DFT results

We ran HSE06 on Nb2MoCr2N5 in P1, No. 1 (remark: doubtful) and found that its largest single-site spin moment (m_max) is 2.699 μB.
We ran PBEsol+U on CrRb2F5 in P4/mmm, No. 123 (+1.5% biaxial strain in the (001) plane) and found that its largest single-site spin moment (m_max) is 2.923 μB.
We ran r2SCAN+SOC on C4H12Br4CuN2 in C2/c, No. 15 and found that its largest single-site spin moment (m_max) is 0.486 μB and its largest orbital moment magnitude on any atom is 0.008 μB.
When a tin-for-vanadium substitution in palmierite-type strontium orthovanadate (12.5% Sn) is calculated with LDA+U (remark: doubtful: the cell's symmetry or starting geometry may have kept it from a lower structure), the largest single-site spin moment (m_max) is 0.328 μB.